First-principles data

Task: estimate the r2SCAN with spin–orbit coupling result for ordered Sr0.5Ca0.5Br2 (space group P2/m, no. 10).
Answer: valence spin splitting 0.00 meV, valence spin splitting coefficient α 0.00 eV Å, conduction spin splitting 0.00 meV and conduction spin splitting coefficient α 0.00 eV Å